HfNbNiSi3 [Amm2]; vdW-DF3-opt2; conventional cell volume (12 atoms) 183.2 Å³
MgSc2SnO6 [P-3m1]; rigid-ion Morse (force field); conventional cell volume (10 atoms) 126.3 Å³
IrPt4Ni5 [P4/mmm]; PET-OMat-S (machine-learned potential); conventional cell volume 131.8 Å³; number of atoms in the cell 10; volume per atom 13.18 Å³
YScCSe [R3m]; PET-OMat-S (machine-learned potential); conventional cell volume (hexagonal axes, 12 atoms) 220.3 Å³; volume per atom 18.36 Å³
Hf3GeB [Cmcm]; r²SCAN; conventional cell volume (Z = 4) 349.2 Å³
Pt4CoAl5 [P4/mmm]; GGA-PBEsol; conventional cell volume (Z = 1) 137.3 Å³; volume per atom 13.73 Å³
Ba2Bi2O2Se3 [C2/m]; PET-MAD-S 1.6 (machine-learned potential); conventional cell volume (Z = 2) 484.8 Å³
BaSr4Ca [P4/mmm]; r²SCAN; conventional cell volume 330.7 Å³; number of atoms in the cell 6; volume per atom 55.11 Å³
Bi2Sb2Se3Te3 [R3m]; PBE+D3(BJ); conventional cell volume (hexagonal axes, 30 atoms) 892.5 Å³
Ca2CuAu3Al4 [P-4m2]; r²SCAN; conventional cell volume 195.4 Å³; number of formula units Z 1; volume per atom 19.54 Å³
6H-rubidium magnesium fluoride; r²SCAN; conventional cell volume (30 atoms) 417.3 Å³
PbO [P4/nmm]; r²SCAN+D3(BJ); conventional cell volume 80.21 Å³; number of atoms in the cell 4
EuNi2Sb2 [I4/mmm]; r²SCAN; conventional cell volume (10 atoms) 205.3 Å³; volume per atom 20.53 Å³
Pb4SnSe5 [R-3m]; MACE-MPA-0 (machine-learned potential); conventional cell volume (hexagonal axes, 30 atoms) 890.6 Å³
Ag2CdGeS2Te2 [Fmm2]; r²SCAN; conventional cell volume (Z = 4) 875.4 Å³
NaFe4Sb12 [Im-3]; GGA-PBE; conventional cell volume (Z = 2) 779.7 Å³
BaPd5Sb4 [P4/n]; r²SCAN; conventional cell volume 485.6 Å³; number of formula units Z 2
Ca2Co3PdGe2P2 [C2]; GGA-PBEsol; conventional cell volume (20 atoms) 306.2 Å³
TaVS5 [I4mm]; PET-MAD-S 1.6 (machine-learned potential); conventional cell volume 442.2 Å³; number of atoms in the cell 14
NiI3 [P321]; MACE-MPA-0 (machine-learned potential); conventional cell volume 393.6 Å³; number of formula units Z 3; volume per atom 32.80 Å³
Nd8Ni4O17 [I4_1/amd]; r²SCAN+U; conventional cell volume (116 atoms) 1452 Å³
NbPt2 [Cmcm]; r²SCAN+SOC; conventional cell volume (12 atoms) 193.9 Å³
Sr4CeO6 [R-3c]; r²SCAN; conventional cell volume (hexagonal axes, Z = 6) 1108 Å³
Ir3PtCu2B3 [Amm2]; r²SCAN; conventional cell volume 204.8 Å³; number of formula units Z 2
Ta2Mo5 [I4/mmm]; EAM (force field); conventional cell volume 226.6 Å³; number of formula units Z 2
K3Ag3P2 [R-3m]; r²SCAN+rVV10; conventional cell volume (hexagonal axes, 24 atoms) 617.0 Å³
CaMnFeP2 [I-4m2]; PET-OMat-S (machine-learned potential); conventional cell volume 147.1 Å³; number of formula units Z 2
C3H20N4O10 [Fmm2]; r²SCAN+D3(BJ); conventional cell volume 1153 Å³; number of atoms in the cell 148
Mg2ZnS2Te [Cmc2_1]; r²SCAN; conventional cell volume (24 atoms) 590.0 Å³
anatase TiO2 [I41/amd]; r²SCAN; conventional cell volume (Z = 4) 136.8 Å³
ordered SnSe0.5S0.5 [Pmc2_1]; vdW-DF; conventional cell volume 245.6 Å³; number of atoms in the cell 8
ordered Mg0.375Zn0.5Cd0.125S0.25Se0.25Te0.5 [P1]; r²SCAN; conventional cell volume 428.9 Å³; number of atoms in the cell 16